DFT results

BaSrIr4Ge4 (space group Cmmm) was studied in HISS, where its calculated band gap equals 0.00 eV.